Computed values

| formula | space group | system | method | remark | top optical phonon [cm-1] |
|---|---|---|---|---|---|
| LaAg2F8 | I422 | - | DFT-r2SCAN | has imaginary modes; without LO-TO splitting | 499 |
| monoclinic Nb2MoSi3Ge3 | C2 | - | SevenNet-l3i5 (machine-learned potential) | without LO-TO splitting | 363 |
| monoclinic MgSbO2F | P21/m | +2% [001] uniaxial strain | r2SCAN+rVV10 | without LO-TO splitting | 682 |
| tetragonal Cu3AuPt2 | P4/mmm | - | DFT-PBEsol | without LO-TO splitting | 214 |